Calculated properties

r²SCAN+rVV10 predicts that Ba5Zr2Ti2WN10 (P4) has a compression modulus of 114 GPa.

HSE06 gives NiV2F12 (P-1) a largest absolute integrated magnetization in any Ni atomic sphere of 1.76 μB.

r²SCAN+rVV10 predicts that CsGdSe4 (P4/nbm) has a G-modulus of 22 GPa and a tensile modulus of 55 GPa.

PBEsol gives In2B3P5 (Imm2) a DOS within ~0.2 eV of EF of 0.110 states/eV per atom, a Hill-averaged shear modulus GH of 56.16 GPa, a Young's modulus E in the Hill approximation of 141.1 GPa, an isotropic Poisson ratio (VRH) of 0.256, an aggregate compressional wave velocity VP of 6.235 km s⁻¹ and a transverse elastic wave velocity in the polycrystal of 3.570 km s⁻¹.

r²SCAN+U gives CeMgInCl6 (P-31c) a distance to the convex hull of 49 meV/atom and a mass density of 2.90 g/cc.

r²SCAN + spin-orbit coupling gives electrons in C6H5NO7PbS (P-1) (remark: The electrons are so heavy that they may hop rather than move in bands, which the calculation assumes) a Seebeck coefficient at 600 K and a carrier concentration of 1e+18 cm⁻³ of -742 μV/K, a Seebeck coefficient at 600 K and a carrier concentration of 1e+19 cm⁻³ of -544 μV/K, a Seebeck coefficient at 600 K and a carrier concentration of 1e+20 cm⁻³ of -345 μV/K and a Seebeck coefficient at 600 K and a carrier concentration of 1e+21 cm⁻³ of -143 μV/K.

r2SCAN gives VCr3Pt12 (P4/mmm) a dNN(Pt–Pt) of 2.73 Å, a NN V–Pt separation of 2.73 Å and a NN Cr–Pt separation of 2.74 Å.

HSE06+D3 predicts that GeSi2C3 (Cmc21) has a net magnetization of 0.00 μ_B/atom.

PBEsol predicts that Rb3NaAuICl2 (Pm) (under +0.75% shear between [100] and [010]) has a calculated smallest valence-to-conduction band gap at the same k-point of 3.196 eV.

MVS predicts that stannite Cu2ZnSiS4 (I-42m) has a calculated smallest valence-to-conduction band gap at the same k-point of 2.102 eV. When Cu2ZnSiS4 (wurtz-stannite, Pmn21) is measured, the smallest direct gap is 3.48 eV (single crystal, E parallel to c, extrapolated to 0 K, piezoreflectance).

HSE06 gives the Se(Si)–Sn(Si) complex in silicon (Si) a pair binding energy for Se(Si)^2+ + Sn(Si)^0 -> (Se(Si)–Sn(Si))^2+ (energy cost of separating the pair) of 0.34 eV, a pair binding energy for Se(Si)^1+ + Sn(Si)^0 -> (Se(Si)–Sn(Si))^1+ (energy cost of separating the pair) of 0.28 eV and a pair binding energy for Se(Si)^0 + Sn(Si)^0 -> (Se(Si)–Sn(Si))^0 (energy cost of separating the pair) of 0.23 eV.

r²SCAN+U gives ZnNi2O4 (Cm) a NN Ni–O separation of 1.87 Å and a NN Zn–O separation of 1.93 Å.